Calculated properties

crystal  space group  functional  remark  magnetic moment [μB/formula unit]
Mg2HgTl  P63/mmc  r2SCAN  -  0.00
RhScB  P-62m  PBE  -  0.00
Mn16LiO32  Pm  r2SCAN+U  the magnetic order is undecided  1.00
Al8In3BP12  P1  r2SCAN  -  0.00